DFT results

crystal & symmetry & functional & result \\
\hline
ScZr3N4 & No. 221 & DFT (r2SCAN) & ΔSC 0.86 meV; spread in the pairing gap Δ 58 %; λL 32 nm; coherence length 150 nm; phonon-enhanced Sommerfeld coefficient 8.5 mJ/(K² mol of formula units); DOS at EF summed over both spin channels 0.28 per eV per atom \\
A15 Mo3Ga & Pm-3n & DFT (r2SCAN) & ΔSC 0.10 meV; λL 54 nm; coherence length 700 nm; phonon-enhanced Sommerfeld coefficient 6.1 mJ/(K² mol of formula units); DOS at EF summed over both spin channels 0.45 per eV per atom; Drude plasma frequency 4.3 eV \\
Zr6Bi2P & P-62m & PBEsol with spin–orbit coupling & ΔSC 0.42 meV; spread in the pairing gap Δ 30 %; λL 120 nm; coherence length 67 nm; phonon-enhanced Sommerfeld coefficient 28 mJ/(K² mol of formula units); DOS at EF summed over both spin channels 0.80 per eV per atom \\
CuInSn & No. 216 & DFT (r2SCAN) & ΔSC 0.037 meV; λL 31 nm; coherence length 4800 nm; phonon-enhanced Sommerfeld coefficient 3.4 mJ/(K² mol of formula units); DOS at EF summed over both spin channels 0.34 per eV per atom; Drude plasma frequency 7.6 eV \\
half-Heusler ZrRuSb & - & PBEsol with spin–orbit coupling & ΔSC 0.95 meV; spread in the pairing gap Δ 28 %; λL 66 nm; coherence length 37 nm; phonon-enhanced Sommerfeld coefficient 18 mJ/(K² mol of formula units); DOS at EF summed over both spin channels 1.40 per eV per atom \\
La3Ga & No. 221 & DFT (r2SCAN) & ΔSC 3.8 meV; spread in the pairing gap Δ 16 %; λL 100 nm; coherence length 4.1 nm; phonon-enhanced Sommerfeld coefficient 74 mJ/(K² mol of formula units); DOS at EF summed over both spin channels 1.63 per eV per atom \\